Calculated properties

Calculations on tetragonal Zn₃CdSe₄ in #115 with r²SCAN+rVV10 shifted to the HSE06 gap yield a static refractive index n(0) of 2.48, an electronic contribution to the dielectric constant of 6.15, a n(589 nm) of 2.74, a birefringence in the long-wavelength limit of 0.012, a birefringence at a wavelength of 589 nm of 0.038 and a lowest photon energy with direct absorption coefficient α_dir ≥ 1 μm⁻¹ of 2.15 eV.

Calculations on PbAcO2Br in I4mm with r²SCAN+rVV10 shifted to the HSE06 gap yield a static refractive index n(0) of 2.13, an electronic contribution to the dielectric constant of 4.55, a n(589 nm) of 2.20, a birefringence in the long-wavelength limit of 0.050, a birefringence at a wavelength of 589 nm of 0.049 and an Abbe number (ν_d) of 23.